Calculated properties

Task: estimate the r2SCAN result for LaRh2B2 [Fddd].
Answer: shear modulus μ 50.1 GPa, tensile modulus 137 GPa, Poisson's ratio (μ) 0.37, mass per unit volume 8.06 g cm⁻³, bulk modulus (K) 171 GPa and universal elastic anisotropy index 1.0

Task: estimate the r²SCAN+U result for triclinic Sr₁₆Mn₈O₂₉ [P1, triclinic].
Answer: shear modulus μ 68.4 GPa, tensile modulus 171 GPa, Poisson's ratio (μ) 0.25, mass per unit volume 5.23 g cm⁻³, bulk modulus (K) 113 GPa and universal elastic anisotropy index 0.06

Q: What does r2SCAN give for YScAu4Al2 [R-3m]?
A: The shear modulus μ is 28.9 GPa, the tensile modulus is 79.5 GPa, the Poisson's ratio (μ) is 0.38, the mass per unit volume is 10.8 g cm⁻³, the bulk modulus (K) is 98.0 GPa and the universal elastic anisotropy index is 2.3.

Q: What does r²SCAN+rVV10 give for triclinic C₁₆H₈F₄I₂N₄ [P1̄, triclinic]?
A: The shear modulus μ is 7.7 GPa, the tensile modulus is 19.9 GPa, the Poisson's ratio (μ) is 0.29, the mass per unit volume is 2.36 g cm⁻³, the bulk modulus (K) is 11.9 GPa and the universal elastic anisotropy index is 12.